First-principles data

formula & symmetry & case & functional & result & measured \\
\hline
magnesium metasilicate (MgSiO3) & Pbcn, orthorhombic & - & r2SCAN & calculated band gap 5.55 eV & MgSiO3 (enstatite, Pbca): band gap = 8.8 eV (300 K, normal-incidence specular reflectance) \\
Ca4Si2O7F2 & P21/c, monoclinic & at a temperature of 300 K & r2SCAN & phonon frequency below which 50% of the heat is carried 62 1/cm; phonon frequency below which 90% of the heat is carried 321 1/cm & - \\